First-principles data

Q: What does r2SCAN meta-GGA give for HP-clinoenstatite magnesium metasilicate?
A: The temperature coefficient of the conduction band edge at room temperature (fixed lattice) is -0.31 meV/K, the CBM ZPR (fixed lattice) is -255 meV and the electron–phonon renormalisation of the conduction band minimum at room temperature with fixed lattice parameters is -299 meV.

Q: What does r2SCAN meta-GGA give for Sc$_5$P$_4$O in I4?
A: The modulus of rigidity is 64.3 GPa, the modulus of elasticity is 157 GPa, the ν is 0.22, the ρ$_{calc}$ is 3.46 g/cm^3, the modulus of hydrostatic compression is 94.6 GPa and the universal elastic anisotropy index is 0.21.

Task: estimate the r2SCAN meta-GGA result for SrBiO2Br in Cmcm.
Answer: root-mean-square displacement of oxygen atoms along a at 298 K 0.091 Å, square root of the b-axis mean-square displacement of O at 298 K 0.123 Å, root-mean-square displacement of oxygen along the c axis at 298 K 0.089 Å, root-mean-square displacement of bromine atoms along a at 298 K 0.140 Å, square root of the b-axis mean-square displacement of Br at 298 K 0.135 Å and root-mean-square displacement of bromine along the c axis at 298 K 0.127 Å

Q: What does HSE06 hybrid DFT give for interstitial H in HgCdTe2 in P3m1?
A: The donor level (0/+) above E$_v$ is 0.61 eV and the donor level (0/+) below E$_c$ is 0.00 eV.